| crystal | symmetry | method | remark | result |
|---|---|---|---|---|
| intermetallic YHfTiIr2 | F222, orthorhombic | DFT-PBEsol | - | unit cell volume 400.5 Å³; number of atoms in the cell 20 |
| HfTa2AlC4 | Pmmm | LAK | - | unit cell volume 89.91 Å³; number of atoms in the cell 8 |
| intermetallic Mg2Sc2Zr | I4/mmm, tetragonal | TM | - | unit cell volume 230.1 Å³; number of formula units Z 2; volume per atom 23.01 Å³ |
| NaAgCrO4 (sodium silver chromium oxide) | I-4, tetragonal | DFT-PBE | - | unit cell volume 250.7 Å³; number of atoms in the cell 14 |
| Sc2HfN2 (scandium hafnium nitride) | R-3m, rhombohedral | DFT-r2SCAN | - | unit cell volume (hexagonal axes, 15 atoms) 212.6 Å³ |
| ordered Si0.5Ge0.5 | R-3m, rhombohedral | DFT-PBE | - | unit cell volume (hexagonal axes) 265.1 Å³; number of atoms in the cell 12; volume per atom 22.09 Å³ |
| CaHSeI | C2/m, monoclinic | r²SCAN+rVV10 | - | unit cell volume (Z = 4) 461.6 Å³; volume per atom 28.85 Å³ |
| MoNF3 | P-1 | r²SCAN+rVV10 | - | unit cell volume 294.8 Å³; number of formula units Z 4 |
| Rb2NaRhF6 (rubidium sodium rhodium fluoride) | Fm-3m, cubic | DFT-HSE06 | - | unit cell volume 624.5 Å³; number of formula units Z 4 |
| Hf4SbN4Te | P-3m1 | DFT-r2SCAN | - | unit cell volume 163.8 Å³; number of formula units Z 1; volume per atom 16.38 Å³ |
| NiTiF6 (nickel titanium fluoride) | R-3, rhombohedral | DFT-r2SCAN | - | unit cell volume (hexagonal axes, Z = 3) 300.7 Å³; volume per atom 12.53 Å³ |
| intermetallic Ti3RhPt2 | P4/mmm, tetragonal | r²SCAN+SOC | - | unit cell volume (Z = 1) 90.48 Å³ |
| intermetallic Ni3Be2Zn | Cmmm, orthorhombic | DFT-r2SCAN | - | unit cell volume (12 atoms) 117.1 Å³ |
| SnHfS2Se2 | Cm, monoclinic | MACE-MPA-0 (machine-learned potential) | - | unit cell volume 618.6 Å³; number of formula units Z 4; volume per atom 25.78 Å³ |
| Zn3HgS2Se2 | Pmm2, orthorhombic | DFT-r2SCAN | - | unit cell volume (8 atoms) 181.2 Å³ |
| B1 KI | - | PET-OMAD-S (machine-learned potential) | - | unit cell volume (8 atoms) 343.9 Å³ |
| intermetallic RuCoAl2 | Fm-3m, cubic | SevenNet-l3i5 (machine-learned potential) | - | unit cell volume (16 atoms) 202.6 Å³ |
| intermetallic LaZrZnCd | I4/mmm, tetragonal | DFT-PBEsol | - | unit cell volume 365.6 Å³; number of atoms in the cell 16; volume per atom 22.85 Å³ |
| Cs2Li2HfSe4 (cesium lithium hafnium selenide) | C222, orthorhombic | PET-MAD-S 1.6 (machine-learned potential) | - | unit cell volume 571.4 Å³; number of atoms in the cell 18; volume per atom 31.75 Å³ |
| intermetallic RhGa3 | Pm-3m, cubic | DFT-r2SCAN | - | unit cell volume 58.87 Å³; number of atoms in the cell 4; volume per atom 14.72 Å³ |
| BeAl2Si34C36 | Cm | DFT-r2SCAN | - | unit cell volume (Z = 2) 1507 Å³ |
| intermetallic FeRu | Pm-3m, cubic | DFT-PBEsol | not the ground state | unit cell volume 24.74 Å³; number of formula units Z 1 |
| intermetallic Mn7Ir4Ga | I-4m2, tetragonal | DFT-r2SCAN | - | unit cell volume (24 atoms) 333.4 Å³ |
| Zr3Si3N8 | R-3m | WC | - | unit cell volume (hexagonal axes) 460.4 Å³; number of atoms in the cell 42; volume per atom 10.96 Å³ |